Crystal  Symmetry  Functional  Result
La5Co2Te  I4/mcm  DFT-r2SCAN  energy above the convex hull 98 meV per atom; atomisation energy per atom 4.33 eV/atom; electronic density of states at the Fermi level N(EF) 0.82 per eV per atom; bare Sommerfeld coefficient 15.52 mJ/(mol K²); crystallographic density Dx 6.95 g/cm^3; spin-orbit-corrected formation energy per atom -0.411 eV/atom
ScTaGa  No. 129  DFT-r2SCAN  energy above the convex hull 17 meV per atom; atomisation energy per atom 5.38 eV/atom; electronic density of states at the Fermi level N(EF) 0.34 per eV per atom; bare Sommerfeld coefficient 2.40 mJ/(mol K²); crystallographic density Dx 8.46 g/cm^3; spin-orbit-corrected formation energy per atom -0.442 eV/atom
GdCoSi3  No. 107  DFT-r2SCAN  energy above the convex hull 0.0 meV per atom; atomisation energy per atom 5.16 eV/atom; electronic density of states at the Fermi level N(EF) 0.30 per eV per atom; bare Sommerfeld coefficient 3.50 mJ/(mol K²); crystallographic density Dx 6.39 g/cm^3
Y8Mg  Fmmm  DFT-r2SCAN  energy above the convex hull 75 meV per atom; atomisation energy per atom 3.80 eV/atom; electronic density of states at the Fermi level N(EF) 0.91 per eV per atom; bare Sommerfeld coefficient 19.35 mJ/(mol K²); crystallographic density Dx 4.16 g/cm^3
TiNb2B4  Immm  DFT-r2SCAN  energy above the convex hull 18 meV per atom; atomisation energy per atom 6.99 eV/atom; electronic density of states at the Fermi level N(EF) 0.18 per eV per atom; bare Sommerfeld coefficient 3.01 mJ/(mol K²); crystallographic density Dx 6.45 g/cm^3
V2MoO6  No. 136  r2SCAN+U  energy above the convex hull 11 meV per atom; electronic density of states at the Fermi level N(EF) 0.17 per eV per atom; bare Sommerfeld coefficient 3.69 mJ/(mol K²); crystallographic density Dx 5.22 g/cm^3
LiCuPu2O8  No. 65  DFT-r2SCAN  energy above the convex hull 70 meV per atom; atomisation energy per atom 5.04 eV/atom; electronic density of states at the Fermi level N(EF) 0.05 per eV per atom; bare Sommerfeld coefficient 1.6 mJ/(mol K²); crystallographic density Dx 7.98 g/cm^3; spin-orbit-corrected formation energy per atom -2.232 eV/atom
ordered ZrZnIn0.5Al0.5  No. 187  DFT-r2SCAN  energy above the convex hull 34 meV per atom; atomisation energy per atom 3.81 eV/atom; electronic density of states at the Fermi level N(EF) 0.34 per eV per atom; bare Sommerfeld coefficient 2.40 mJ/(mol K²); crystallographic density Dx 6.82 g/cm^3
Pt5Bi8I3  C2/m  r2SCAN+rVV10  energy above the convex hull 28 meV per atom; atomisation energy per atom 3.76 eV/atom; electronic density of states at the Fermi level N(EF) 0.24 per eV per atom; bare Sommerfeld coefficient 9.1 mJ/(mol K²); crystallographic density Dx 11.02 g/cm^3; spin-orbit-corrected formation energy per atom -0.220 eV/atom
Sc2RhCuIn4  No. 38  DFT-r2SCAN  energy above the convex hull 43 meV per atom; atomisation energy per atom 3.86 eV/atom; electronic density of states at the Fermi level N(EF) 0.41 per eV per atom; bare Sommerfeld coefficient 7.76 mJ/(mol K²); crystallographic density Dx 7.47 g/cm^3
AgNiTiS3  No. 11  DFT-r2SCAN  energy above the convex hull 84 meV per atom; atomisation energy per atom 4.34 eV/atom; electronic density of states at the Fermi level N(EF) 0.45 per eV per atom; bare Sommerfeld coefficient 6.30 mJ/(mol K²); crystallographic density Dx 4.79 g/cm^3
RbMnRhAs2  No. 119  DFT-r2SCAN  energy above the convex hull 83 meV per atom; atomisation energy per atom 3.61 eV/atom; electronic density of states at the Fermi level N(EF) 0.34 per eV per atom; bare Sommerfeld coefficient 4.05 mJ/(mol K²); crystallographic density Dx 5.73 g/cm^3
LaZn2Al2  No. 129  DFT-r2SCAN  energy above the convex hull 24 meV per atom; atomisation energy per atom 3.29 eV/atom; electronic density of states at the Fermi level N(EF) 0.30 per eV per atom; bare Sommerfeld coefficient 3.55 mJ/(mol K²); crystallographic density Dx 5.40 g/cm^3
Mg2FeIrP2  No. 72  DFT-r2SCAN  energy above the convex hull 148 meV per atom; atomisation energy per atom 4.17 eV/atom; electronic density of states at the Fermi level N(EF) 0.35 per eV per atom; bare Sommerfeld coefficient 4.98 mJ/(mol K²); crystallographic density Dx 6.63 g/cm^3; spin-orbit-corrected formation energy per atom -0.501 eV/atom
Ta2RuPt6  C2/m  DFT-r2SCAN  energy above the convex hull 70 meV per atom; atomisation energy per atom 6.87 eV/atom; electronic density of states at the Fermi level N(EF) 0.56 per eV per atom; bare Sommerfeld coefficient 11.88 mJ/(mol K²); crystallographic density Dx 19.51 g/cm^3; spin-orbit-corrected formation energy per atom -0.601 eV/atom
Sc2IrZn  P4/mmm  DFT-r2SCAN  energy above the convex hull 7 meV per atom; atomisation energy per atom 4.94 eV/atom; electronic density of states at the Fermi level N(EF) 0.39 per eV per atom; bare Sommerfeld coefficient 3.68 mJ/(mol K²); crystallographic density Dx 8.26 g/cm^3; spin-orbit-corrected formation energy per atom -0.773 eV/atom
VFeRu  No. 164  DFT-r2SCAN  energy above the convex hull 30 meV per atom; atomisation energy per atom 5.41 eV/atom; electronic density of states at the Fermi level N(EF) 0.53 per eV per atom; bare Sommerfeld coefficient 3.78 mJ/(mol K²); crystallographic density Dx 8.88 g/cm^3
Ba12Ga6Al  No. 12  DFT-r2SCAN  energy above the convex hull 69 meV per atom; atomisation energy per atom 2.65 eV/atom; electronic density of states at the Fermi level N(EF) 0.66 per eV per atom; bare Sommerfeld coefficient 29.6 mJ/(mol K²); crystallographic density Dx 4.23 g/cm^3
Mg2Ag3  No. 139  DFT-r2SCAN  energy above the convex hull 11 meV per atom; atomisation energy per atom 2.57 eV/atom; electronic density of states at the Fermi level N(EF) 0.27 per eV per atom; bare Sommerfeld coefficient 3.25 mJ/(mol K²); crystallographic density Dx 6.94 g/cm^3
SrAu9Al3  No. 12  DFT-r2SCAN  energy above the convex hull 7 meV per atom; atomisation energy per atom 3.76 eV/atom; electronic density of states at the Fermi level N(EF) 0.30 per eV per atom; bare Sommerfeld coefficient 9.1 mJ/(mol K²); crystallographic density Dx 13.54 g/cm^3; spin-orbit-corrected formation energy per atom -0.435 eV/atom
FeAu8  No. 139  DFT-r2SCAN  energy above the convex hull 43 meV per atom; atomisation energy per atom 3.52 eV/atom; electronic density of states at the Fermi level N(EF) 0.40 per eV per atom; bare Sommerfeld coefficient 8.46 mJ/(mol K²); crystallographic density Dx 17.56 g/cm^3; spin-orbit-corrected formation energy per atom 0.037 eV/atom
YMg9Cu3  No. 12  DFT-r2SCAN  energy above the convex hull 38 meV per atom; atomisation energy per atom 2.46 eV/atom; electronic density of states at the Fermi level N(EF) 0.53 per eV per atom; bare Sommerfeld coefficient 16.4 mJ/(mol K²); crystallographic density Dx 3.24 g/cm^3
Cu3SbTe4  No. 31  r2SCAN+rVV10  energy above the convex hull 39 meV per atom; atomisation energy per atom 3.20 eV/atom; electronic density of states at the Fermi level N(EF) 0.39 per eV per atom; bare Sommerfeld coefficient 7.28 mJ/(mol K²); crystallographic density Dx 6.24 g/cm^3; spin-orbit-corrected formation energy per atom -0.051 eV/atom
Ca5Ag2Si2  No. 64  DFT-r2SCAN  energy above the convex hull 72 meV per atom; atomisation energy per atom 3.22 eV/atom; electronic density of states at the Fermi level N(EF) 0.53 per eV per atom; bare Sommerfeld coefficient 11.25 mJ/(mol K²); crystallographic density Dx 3.28 g/cm^3